Q: What does GLLB-SC give for Ba2Ge2AsP3 (C2, monoclinic) (under uniaxial strain of -1.6% in the [001] direction)?
A: The calculated direct band gap is 1.613 eV.

Q: What does r2SCAN+rVV10 give for C15H12F2N4O (P-1, triclinic)?
A: The hole effective mass at 14° from the c* axis is 1.4 m0 and the hole effective mass at 3° from the normal to the ac plane is 32 m0.